Computed values

* trigonal Y2SiCl2 [P-3m1, no. 164]: r2SCAN+rVV10 volume of the unit cell 130.3 Å³, number of atoms in the cell 5
* Ca9Te2Se [C2/m]: PBEsol volume of the unit cell 888.1 Å³, number of formula units Z 2
* tetragonal Sc2IrPt3Ge4 [P-4m2, no. 115]: r2SCAN cell volume 172.7 Å³, number of atoms in the cell 10
* monoclinic In5AlN6 [Cm, no. 8]: PBEsol unit-cell volume 349.4 Å³, number of formula units Z 2
* trigonal VSn2S6 [P-3m1, no. 164]: PBE+D3(BJ) unit cell volume 185.6 Å³, number of formula units Z 1
* rhombohedral YCd2PO6 [R-3, no. 148]: LDA unit cell volume (hexagonal axes, Z = 3) 325.6 Å³, volume per atom 10.85 Å³
* trigonal In3GaP4 [P3m1, no. 156]: PET-OMAD-S (machine-learned potential) unit-cell volume 192.7 Å³, number of formula units Z 1
* Ti2IrB2 [P4/mbm]: PBEsol volume of the unit cell 108.9 Å³, number of atoms in the cell 10, volume per atom 10.89 Å³
* tetragonal ordered Zr0.5Ti0.5O2 [I-4m2, no. 119]: LDA unit cell volume 149.7 Å³, number of atoms in the cell 12
* γ'-MoC [P63/mmc]: r2SCANh unit-cell volume 82.88 Å³, number of formula units Z 4
* tetragonal KScZr2O6 [P4/mmm, no. 123]: PBE cell volume V 137.8 Å³, number of atoms in the cell 10
* cubic Ag2Pt2O7 [Fd-3m, no. 227]: r2SCAN unit cell volume 1016 Å³, number of formula units Z 8
* CsCl-type RhIn: HSE03 unit cell volume 32.80 Å³, number of atoms in the cell 2
* rhombohedral zirconium nitride fluoride [R-3m, no. 166]: r2SCAN+rVV10 volume of the unit cell (hexagonal axes) 210.2 Å³, number of formula units Z 6
* tetragonal Ga3NAs2 [I-4m2, no. 119]: CHGNet 0.3.0 (machine-learned potential) unit-cell volume (12 atoms) 231.3 Å³
* CuPt-ordered In2AsSb [R3m]: PBE volume of the conventional unit cell (hexagonal axes) 396.3 Å³, number of formula units Z 3, volume per atom 33.03 Å³
* cubic MnPdAuIn [F-43m, no. 216]: r2SCAN conventional cell volume (Z = 4) 272.8 Å³
* trigonal MgCd2Te3 [P3m1, no. 156]: PET-OMAD-S (machine-learned potential) cell volume (6 atoms) 203.6 Å³
* trigonal Ba3Fe2ZnO9 [P-3m1, no. 164]: SevenNet-0 (machine-learned potential) volume of the unit cell 198.8 Å³, number of formula units Z 1, volume per atom 13.25 Å³
* orthorhombic Pd2MnPt3Ni2 [Cmmm, no. 65]: PET-OMat-S (machine-learned potential) volume of the conventional unit cell 226.9 Å³, number of formula units Z 2
* Sc8AgTe3 [Pm]: r2SCAN cell volume 850.0 Å³, number of formula units Z 3
* monoclinic Hf2V2C3 [C2/m, no. 12]: r2SCAN volume of the unit cell (14 atoms) 169.0 Å³
* GdHfB4 [P6/mmm]: r2SCAN unit cell volume 66.42 Å³, number of atoms in the cell 6, volume per atom 11.07 Å³
* monoclinic YInS3 [P21/m, no. 11]: HSE06+D3 unit cell volume (Z = 2) 261.8 Å³